Simulation summary

rock-salt BaSe [Fm-3m, No. 225] / optB88-vdW / unit-cell volume (8 atoms) 292.8 Å³
CuNiP₂Sr [C2, No. 5] / PET-OMat-S (machine-learned potential) / unit-cell volume (30 atoms) 481.4 Å³
K4PbO4 [P-1] / PET-OMAD-S (machine-learned potential) / unit-cell volume (Z = 2) 372.7 Å³ / volume per atom 20.71 Å³
Al₅Ni [I4/mcm, No. 140] / r²SCAN+rVV10 / unit-cell volume 369.8 Å³ / number of formula units Z 4
Be2CuScTe4 [Aem2] / hybrid DFT (HSE06) / unit-cell volume 844.1 Å³ / number of atoms in the cell 32
CdLi₃Rh₂ [Cmmm, No. 65] / DFT-PBEsol / unit-cell volume 170.7 Å³ / number of formula units Z 2 / volume per atom 14.22 Å³
As₂EuMn₂ [P-3m1, No. 164] / DFT-PBEsol (remark: not the ground state) / unit-cell volume 91.86 Å³ / number of formula units Z 1
LaInO3 [R3c] / hybrid DFT (HSE06) / unit-cell volume (hexagonal axes, Z = 6) 429.0 Å³
CdHg₄Se₂Te₃ [Imm2, No. 44] / Stillinger-Weber (force field) / unit-cell volume 627.6 Å³ / number of formula units Z 2
ZnBeS2 [P-4m2] / DFT (r2SCAN) / unit-cell volume (Z = 1) 67.56 Å³
Ga₂MnTi [P4/mmm, No. 123] / DFT (r2SCAN) (remark: doubtful) / unit-cell volume 59.21 Å³ / number of atoms in the cell 4 / volume per atom 14.80 Å³
HfRuGe [P-6m2] / r²SCAN+SOC / unit-cell volume (3 atoms) 49.50 Å³